DFT results

1. strontium gold gallium phosphide (Sr₂AuGaP) (No. 11): r2SCAN+rVV10 EFG Vzz (Ga) 4.36 ×10²¹ V/m², η of the EFG at Ga 0.31, magnitude of e²qQ/h at the Ga site 18.0 MHz, Ga NQR frequency ν_NQR (highest line) 9.17 MHz, EFG Vzz (P) 4.84 ×10²¹ V/m², η of the EFG at P 0.23
2. HgK₂TeSe (No. 11): r2SCAN+rVV10 occupation n_5p per Te atom 5.0, band center ε_5p − E_VBM of occupied Te states -1.65 eV, occupation n_4p per Se atom 5.2, band center ε_4p − E_VBM of occupied Se states -1.07 eV
3. Pt2CrO7 (Pm): r2SCAN+rVV10 (remark: the magnetic order is undecided) net magnetic moment μ 0.03 Bohr magnetons per atom
4. IrZnIn₂ intermetallic (No. 194): DFT-r2SCAN bare Drude plasma energy 4.95 eV, minimum unscreened plasma energy over polarizations 3.40 eV, lowest-energy plasmon 14.13 eV, αs (opaque sample) 49 %, daylight transmittance of a 10 nm film 24 %, hyperbolic bandwidth 0.00 eV
5. strontium calcium uranium nitride (Sr₂CaUN₄) (No. 10): r2SCAN shifted to the HSE06 gap calculated absorption onset relative to the band gap 0.66 eV, threshold energy for direct absorption of 10 per micrometer 2.95 eV, direct absorption coefficient at 589 nm 0.00 per μm, ideal solar cell efficiency for a 0.5 μm thick absorber with direct absorption only 9.9 %
6. wurtzite CdS, S-site F (F_S), growth conditions giving the lowest defect formation energy: r2SCAN+rVV10 with HSE06 band edges formation energy for EF in the middle of the band gap 0.52 eV
7. lanthanum platinum oxide (La₂Pt₂O₇) (No. 227), absolute temperature 600 K: DFT-r2SCAN percentage ratio of third-order to harmonic forces under classical thermal sampling 19, 4ph percentage of the scattering rate of heat-carrying modes 10, tunnelling contribution as a percentage of thermal conductivity 9
8. BaNi₃Ga₂ intermetallic (No. 191): MACE-MPA-0 (machine-learned potential) lowest optical-branch frequency at the BZ center (negative for an imaginary mode) 19.98 cm⁻¹
9. calcium nickel cobalt fluoride (CaNiCoF₆) (No. 102): r2SCAN+U B0 101 GPa
10. CdCu₂GeTe₃S (No. 8), Cd-site In (In_Cd): DFT-HSE06 (+/0) donor level above the valence band 0.74 eV, (+/0) donor level below the conduction band 0.02 eV
11. scandium iron silicide (ScFeSi) (No. 139): DFT-r2SCAN partial DOS of Sc 3d states at EF per eV and Sc atom 0.80, partial DOS of Fe 3d states at EF per eV and Fe atom 0.70, partial DOS of Si 3p states at EF per eV and Si atom 0.18
12. yttrium silver oxide (Y₄AgO₇) (No. 12): DFT-r2SCAN D_calc 5.88 g/cm³
13. lutetium indium aluminum oxide (LuInAl₂O₆) (No. 123): DFT-HSE06 (remark: doubtful: it includes the strain energy of another functional's geometry) heat of formation -2.55 eV atom⁻¹
14. ZrOsSi (Pnma), electrons: r2SCAN with spin–orbit coupling (remark: The undoped crystal's own electrons and holes change the coefficient by 10 μV/K or more up to 10²¹ per cm³ at 300 K, up to 10²¹ at 600 K and up to 10²¹ at 900 K, and the second set's often at heavier doping and lower temperature too. Those values, of which some even have their sign reversed, hang on the overlap, and on giving electrons and holes the same relaxation time. HSE06 gives these bands a gap of 0.02 eV) maximum PF/τ at 300 K 16 ×10¹⁰ W/(m K² s), maximum PF/τ at 600 K 30 ×10¹⁰ W/(m K² s), maximum PF/τ at 900 K 28 ×10¹⁰ W/(m K² s)
15. Ca₂MgZn intermetallic (No. 123): DFT-r2SCAN reflectance trough wavelength 570 nm, reflectance R(λ_dip) 57 %
16. gallium aluminum boride (Ga₂₅Al₁₂B₃₆) (No. 2), treated as non-magnetic: DFT-r2SCAN D_calc 4.43 g/cm³, atomisation energy per atom 4.56 eV atom⁻¹, density of states at the Fermi energy 0.184 per eV per atom